First-principles data

## Al2SrBaF10 (space group C2)
DFT-r2SCAN results
volume of the conventional unit cell: 432.0 Å³
number of formula units Z: 2
volume per atom: 15.43 Å³

## AlGaP2 (space group P6_3mc)
r²SCANh results
conventional cell volume: 162.9 Å³
number of formula units Z: 2

## TlSiTe2 (space group I-42m)
r²SCAN+rVV10 results
cell volume V (Z = 8): 1130 Å³

## HgPb2STe2 (space group Imm2)
HISS results
unit cell volume (12 atoms): 370.2 Å³

## TiVW2C4 (space group P-3m1)
DFT-r2SCAN results
volume of the conventional unit cell: 79.12 Å³
number of atoms in the cell: 8

## SnZrO4 (space group I-4m2)
DFT-PBEsol results
conventional cell volume (Z = 2): 169.0 Å³

## ZnInCd3 (space group Cm)
PET-OMAD-S (machine-learned potential) results
unit cell volume: 222.3 Å³
number of atoms in the cell: 10
volume per atom: 22.23 Å³

## GeSeS (space group P2_1/c)
r²SCAN+D4 results
unit cell volume (Z = 4): 318.1 Å³

## InPd4Hf3 (space group P4/mmm)
DFT-r2SCAN results
volume of the unit cell: 144.2 Å³
number of atoms in the cell: 8
volume per atom: 18.03 Å³

## L12 Ni3Ti
DFT (LDA) results
volume of the conventional unit cell: 43.58 Å³
number of atoms in the cell: 4

## wurtzite GaN (space group P63mc)
DFT-PBEsol results
cell volume (Z = 2): 45.49 Å³

## CdRbCO3F (space group P-6m2)
DFT-PBEsol results
conventional cell volume (7 atoms): 102.0 Å³